Calculated properties

formula & symmetry & theory & remark & result \\
\hline
hexagonal Sc$_{4}$Be$_{6}$NaSi$_{12}$O$_{36}$ & P6/m, no. 175 & r²SCAN & the magnetic order is undecided & magnetic moment 1.00 μB/formula unit \\
orthorhombic Al$_{6}$Tc & Cmcm, no. 63 & r²SCAN & - & net magnetic moment 0.00 μB per formula unit \\